First-principles data

With PET-MAD-S 1.6 (machine-learned potential), we obtain for CdZnTe₂ (P3m1, #156) a cell volume V of 127.1 Å³, a number of formula units Z of 1 and a volume per atom of 31.77 Å³.

Calculations on Al₅P₃As₂ (Imm2, #44) with GFN1-xTB (tight binding) yield a cell volume V of 428.7 Å³ and a number of formula units Z of 2.

With PET-OMat-S (machine-learned potential), we obtain for LaAg₄ (Cmcm, #63) a cell volume V (20 atoms) of 465.7 Å³ and a volume per atom of 23.29 Å³.

With PET-OMat-S (machine-learned potential), we obtain for ScRh₂Cu (P4/mmm, #123) a cell volume V (4 atoms) of 58.87 Å³.

With DFT-r2SCAN, we obtain for Sc₅CCl₈ (C2/m, #12) a cell volume V (Z = 2) of 587.7 Å³.

Calculations on rock-salt caesium hydride with DFT-r2SCAN yield a cell volume V (Z = 4) of 262.1 Å³.

Calculations on MgPb₂S₃ (Immm, #71) with DFT-PBEsol yield a cell volume V of 277.1 Å³ and a number of atoms in the cell of 12.

With DFT-r2SCAN, we obtain for W4Pt (R-3m) a cell volume V (hexagonal axes) of 238.3 Å³ and a number of formula units Z of 3.